Simulation summary

Ga₂SiF₆ (Fm3̄m) was studied in DFT (r2SCAN), where its avg. Bader vol. (Ga) equals 21.2 Å³, its avg. Bader vol. (Si) equals 2.3 Å³ and its avg. Bader vol. (F) equals 14.2 Å³. Within r2SCAN+rVV10, Tl3InSe2 (C2/m) is found to have an avg. Bader vol. (Tl) of 31.9 Å³, an avg. Bader vol. (In) of 28.3 Å³ and an avg. Bader vol. (Se) of 30.5 Å³.